Calculated properties

- tetragonal Fe1 O6 Sb1 Sn1 (P4$_{2}$nm): r2SCAN+U elastic tensor component C$_{11}$ 263 GPa, elastic tensor component C$_{12}$ 174 GPa, elastic tensor component C$_{13}$ 149 GPa, elastic tensor component C$_{33}$ 436 GPa, elastic tensor component C$_{44}$ 104 GPa, elastic tensor component C$_{66}$ 201 GPa
- CsEuMnO3 (Cmcm): r2SCAN+U number of electrons in occupied 3d states per Mn atom 5.2, occupied Mn 3d band center relative to the valence band maximum -3.34 eV, number of electrons in occupied 2p states per O atom 5.0, occupied O 2p band center relative to the valence band maximum -3.13 eV
- zinc-blende InN, under biaxial strain of +0.8% in the (001) plane: DFT-r2SCAN lowest optical-branch frequency at the BZ center (negative for an imaginary mode) 448.3 1/cm
- monoclinic CrNb$_{2}$Te$_{6}$ (chromium niobium telluride) (C2/m): r2SCAN+rVV10 energy of exfoliation 25.3 meV/Å^2, E$_{exfoliation}$ 105 meV atom⁻¹, N(E$_{F}$) of the monolayer 0.40 per eV per atom, monolayer WF 5.09 eV, net magnetic moment of the monolayer 4.53 μB per formula unit
- tetragonal Pd$_{2}$Cu$_{5}$Au intermetallic (I4/mmm): DFT-r2SCAN Fermi-level density of states g(E$_{F}$) in the presence of SOC 0.29 per eV per atom
- tetragonal CuAl$_{2}$(211)/orthorhombic CdP$_{2}$(100): r2SCAN+rVV10 with HSE06 band edges (remark: this method failed a lab check: a barrier's change between two metals on one substrate) electron injection barrier 1.04 eV, hole injection barrier 1.08 eV
- monoclinic As1 Se2 (C2/m): r2SCAN+rVV10 layer thickness z$_{max}$ − z$_{min}$ from atomic coordinates 3.08 Å, single-layer strain on separation from the parent crystal 0.0 %, layer-to-layer distance in the crystal 5.32 Å, closest atomic contact between neighboring layers 3.53 Å
- orthorhombic LaPdSn$_{2}$ intermetallic (Cmcm): DFT-r2SCAN Fermi-level density of states g(E$_{F}$) in the presence of SOC 0.42 per eV per atom
- trigonal HfZr$_{3}$Sn$_{2}$N$_{2}$ (hafnium zirconium tin nitride) (P3m1), sodium incorporated on the zirconium sublattice ($\mathrm{Na_{Zr}}$) (site 1 of 3), 1 out of 12: MS0 (remark: doubtful: it includes the strain energy of another functional's geometry) substitution energy E$_{sub}$ 1.63 eV
- monoclinic Zn$_{3}$FeTa$_{2}$N$_{6}$ (zinc iron tantalum nitride) (P2$_{1}$): DFT-r2SCAN maximum on-site magnetic moment 3.18 Bohr magnetons, magnetization 0.00 T, E(lowest non-FM order) − E(FM) -1 meV per magnetic atom
- V5Mn6Ge (Cmmm): PET-OMat-S (machine-learned potential) lowest optical-branch frequency at the BZ center (negative for an imaginary mode) 162.6 1/cm
- hexagonal ScGaAlN$_{3}$ (scandium gallium aluminum nitride) (P6$_{3}$mc): DFT-PBEsol c$_{13}$ 115.1 GPa, c$_{33}$ 275.6 GPa, c$_{44}$ 58.95 GPa, ν$_{H}$ 0.313, aggregate compressional wave velocity V$_{P}$ 7.986 km s⁻¹, speed of sound (shear waves, polycrystal) 4.165 km s⁻¹
- monoclinic Zr$_{2}$Ni$_{3}$Zn$_{9}$ intermetallic (C2/c): DFT-r2SCAN Fermi-level DOS projected onto Zr 4d orbitals (per eV per Zr atom) 1.07, Fermi-level DOS projected onto Ni 3d orbitals (per eV per Ni atom) 0.42, Fermi-level DOS projected onto Zn 3d orbitals (per eV per Zn atom) 0.011
- tetragonal As1 Cr1 Ga1 O6 (P4$_{2}$nm): r2SCAN+U T$_{Curie}$ 17 K, mean-field estimate of the ordering temperature 27 K, Curie-Weiss temperature θ$_{CW}$ 27 K, magnon bandwidth 20 meV, stiffness constant D in the magnon dispersion E = Dq² 15 meV Å², exchange stiffness constant A$_{ex}$ 0.14 pJ/m
- tetragonal As1 Ni6 Te2 (I4mm): DFT-r2SCAN cell volume per atom 14.5 Å^3/atom
- tetragonal Bi2 Cd1 Ge2 (I4/mmm): DFT (LDA) heat of formation 0.20 eV per atom